Computed values

DFT (r2SCAN) gives Ba₃LaV₃O₁₂ in Cm, No. 8 a convex hull distance ΔE_hull of 49 meV/atom, a cohesive energy of 6.20 eV atom⁻¹ and a density of 5.04 g/cc.
DFT (r2SCAN) gives Cs₃NaAg₂H₆ in P3̄m1, No. 164 a convex hull distance ΔE_hull of 29 meV/atom, a cohesive energy of 2.07 eV atom⁻¹ and a density of 3.75 g/cc.
r²SCAN+rVV10 gives C13H16O2 in P21 a convex hull distance ΔE_hull of 154 meV/atom, a cohesive energy of 4.80 eV atom⁻¹ and a density of 1.34 g/cc.
DFT (r2SCAN) predicts that Rb2IF5 in P-1 has a convex hull distance ΔE_hull of 67 meV/atom, a cohesive energy of 3.11 eV atom⁻¹, a density of 3.69 g/cc and an E_form (SOC) of -2.220 eV atom⁻¹.
r²SCAN+rVV10 gives Bi₄O₄I₃Cl in Amm2, No. 38 a convex hull distance ΔE_hull of 12 meV/atom, a cohesive energy of 3.46 eV atom⁻¹, a density of 7.75 g/cc and an E_form (SOC) of -1.031 eV atom⁻¹.
r²SCAN+rVV10 gives double perovskite Cs₂CuSbBr₆ a convex hull distance ΔE_hull of 18 meV/atom, a cohesive energy of 2.95 eV atom⁻¹, a density of 4.83 g/cc and an E_form (SOC) of -1.204 eV atom⁻¹.
r²SCAN+rVV10 predicts that C₃₀H₂₈Co₂N₆O₁₀ in P1̄, No. 2 has a convex hull distance ΔE_hull of 167 meV/atom, a cohesive energy of 5.12 eV atom⁻¹ and a density of 1.77 g/cc.
r²SCAN+rVV10 predicts that AuGaTe in P21/c has a convex hull distance ΔE_hull of 34 meV/atom, a cohesive energy of 3.36 eV atom⁻¹, a density of 8.74 g/cc and an E_form (SOC) of -0.241 eV atom⁻¹.